According to r2SCAN meta-GGA, rhombohedral ordered Mg<sub>0.5</sub>Cd<sub>0.5</sub>S<sub>0.5</sub>Te<sub>0.5</sub> (R3m) ((0001)-plane biaxial strain: -1%) has a unit-cell edge length a of 4.271 Å, a c-axis lattice parameter of 21.58 Å, a mass per unit volume of 4.330 g cm⁻³, a nearest-neighbor distance averaged over all atoms of 2.597 Å, a d<sub>min</sub>(S–first shell) of 2.540 Å and a longest S bond length in the first coordination shell of 2.548 Å.